Simulation summary

Ba3Ni2O5 in Immm / HSE06 / magnetic moment 0.00 μB per formula unit
CaCl6InV in #149 / r2SCAN+U+rVV10 / magnetic moment 2.00 μB per formula unit
Au5Cu6Mn in #71 / r2SCAN / magnetic moment 4.26 μB per formula unit
ScY3Zn4 in #229 / r2SCAN / magnetic moment 0.00 μB per formula unit
Ga3Sc5 in #193 / optB86b-vdW / magnetic moment 0.00 μB per formula unit
AlFe3Ge2 in #191 / rMS-RPBEl (remark: other calculations of this phase find no net moment) / magnetic moment 4.63 μB per formula unit
Hg8MnO in #12 / r2SCAN / magnetic moment 0.00 μB per formula unit
As7Cu20O40S in #1 / r2SCAN+U (remark: the magnetic order is undecided) / magnetic moment 0.08 μB per formula unit
SrAu2Zn9 in I41/amd / r2SCAN / magnetic moment 0.00 μB per formula unit
Co4MnPd in #10 / r2SCAN (remark: another spin order may be lower) / magnetic moment 11.44 μB per formula unit
O6Ti2W in #162 / HSE06 / magnetic moment 2.00 μB per formula unit
rhombohedral BiFeO3 in R3c / vdW-DF-C09 / magnetic moment 0.00 μB per formula unit